Calculated properties

[r²SCAN] cubic HgIn2O4 [Fd-3m]: m_h* along the heaviest direction = 3.99 m_0, energy separation between the highest and second-highest valence bands at the VBM k-point = 0.22 eV, minimum splitting between the top two valence bands near the VBM = 0.00 eV, magnitude of the exchange splitting of the valence band edge = 0.00 eV